Simulation summary

ZrMoNbN3 (space group P3m1, #156) was studied in DFT-r2SCAN, where its conventional cell volume (Z = 1) equals 65.53 Å³.

Within r²SCAN+rVV10, BiAuHfTe4 (space group Cc) is found to have a conventional cell volume of 896.3 Å³ and a number of formula units Z of 4.

Within SevenNet-0 (machine-learned potential), Cd6S5Se (space group P31m, #157) is found to have a conventional cell volume (12 atoms) of 322.1 Å³.

Within DFT-r2SCAN, BaRh2Sn2 (space group I4/mmm, #139) is found to have a conventional cell volume of 243.1 Å³, a number of formula units Z of 2 and a volume per atom of 24.31 Å³.

Within PET-OMAD-S (machine-learned potential), Pd2Au (space group Immm, #71) is found to have a conventional cell volume (Z = 2) of 91.84 Å³.

manganese distannide (space group I4/mcm, #140) was studied in PET-OMat-S (machine-learned potential), where its conventional cell volume (Z = 4) equals 232.2 Å³.

Within r²SCAN+rVV10, SrPdO3 (space group Pnma, #62) is found to have a conventional cell volume (20 atoms) of 244.6 Å³.

SmHg2 (space group P6/mmm, #191) was studied in DFT-r2SCAN, where its conventional cell volume (3 atoms) equals 73.95 Å³.

Within DFT-r2SCAN, SnGeS4 (space group P-42c) is found to have a conventional cell volume (12 atoms) of 306.3 Å³ and a volume per atom of 25.53 Å³.

Within PET-MAD-S 1.6 (machine-learned potential), Al3BN4 (space group P-43m, #215) is found to have a conventional cell volume (Z = 1) of 73.47 Å³.

RhCoP (space group P4/nmm, #129) was studied in DFT-PBEsol, where its conventional cell volume equals 69.58 Å³ and its number of atoms in the cell equals 6.

Cu2GeS2Se (space group Imm2, #44) was studied in DFT-r2SCAN, where its conventional cell volume (Z = 2) equals 232.0 Å³.

Within DFT-PBE, Zr2FeCo3 (space group R-3m, #166) is found to have a conventional cell volume (hexagonal axes) of 250.6 Å³, a number of formula units Z of 3 and a volume per atom of 13.92 Å³.

RbFeF6 (space group R-3m, #166) was studied in DFT-HSE06, where its conventional cell volume (hexagonal axes, Z = 3) equals 391.2 Å³ and its volume per atom equals 16.30 Å³.

Within DFT-r2SCAN, Zr3RhIr2 (space group Immm) is found to have a conventional cell volume (12 atoms) of 219.4 Å³.

Within PET-OMat-S (machine-learned potential), 4H-zinc selenide (space group P6_3mc, #186) is found to have a conventional cell volume (8 atoms) of 189.1 Å³ and a volume per atom of 23.64 Å³.

Within DFT-r2SCAN, CsRb2As (space group Fm-3m, #225) is found to have a conventional cell volume (16 atoms) of 626.2 Å³.

Within PET-OMat-S (machine-learned potential), corundum-type V2O3 (space group R-3c) (remark: doubtful: it relaxed to a cell whose proportions differ from the given one's by over 8%) is found to have a conventional cell volume (hexagonal axes, 30 atoms) of 321.8 Å³.

Within DFT-PBE, In4(P2S6)3 (space group P2_1/c, #14) is found to have a conventional cell volume of 1487 Å³, a number of formula units Z of 2 and a volume per atom of 26.56 Å³.

GeSi2 (space group P3m1, #156) was studied in DFT (LDA), where its conventional cell volume equals 121.4 Å³, its number of formula units Z equals 2 and its volume per atom equals 20.24 Å³.

Within DFT-r2SCAN, CsSb4O6Cl (space group P6/mmm, #191) is found to have a conventional cell volume of 283.0 Å³ and a number of formula units Z of 1.

CdHg2S3 (space group Cmc21) was studied in PET-MAD-S 1.6 (machine-learned potential), where its conventional cell volume equals 622.2 Å³ and its number of atoms in the cell equals 24.

Cs3RbOI2 (space group Immm) was studied in MACE-MPA-0 (machine-learned potential), where its conventional cell volume (Z = 2) equals 644.4 Å³.

VFeCoGa (space group P4_222, #93) was studied in DFT-PBEsol, where its conventional cell volume equals 181.6 Å³, its number of formula units Z equals 4 and its volume per atom equals 11.35 Å³.

1T-TiTe2 (space group P-3m1) was studied in PBE+D3(BJ), where its conventional cell volume equals 74.86 Å³, its number of formula units Z equals 1 and its volume per atom equals 24.95 Å³.

Within RPBE, Zn3SSe2 (space group P6_3mc, #186) is found to have a conventional cell volume of 289.3 Å³, a number of atoms in the cell of 12 and a volume per atom of 24.11 Å³.

CaCu9Cd2 (space group P4/mbm) was studied in DFT-r2SCAN, where its conventional cell volume (24 atoms) equals 346.3 Å³.

Ag4CuBr5 (space group R3m) was studied in DFT-r2SCAN, where its conventional cell volume (hexagonal axes, Z = 3) equals 854.4 Å³.

Within OFR2, SrAuZnSi2 (space group F222, #22) is found to have a conventional cell volume of 378.8 Å³ and a number of atoms in the cell of 20.

nickel disulfide (space group P-3m1, #164) was studied in HSE06+D3(BJ), where its conventional cell volume (3 atoms) equals 43.66 Å³.

Within DFT-r2SCAN, Fe4Ni3Pd (space group Pmma, #51) is found to have a conventional cell volume (16 atoms) of 189.6 Å³.

Within DFT-r2SCAN, GaSi3C3N (space group Pm, #6) is found to have a conventional cell volume of 84.16 Å³, a number of formula units Z of 1 and a volume per atom of 10.52 Å³.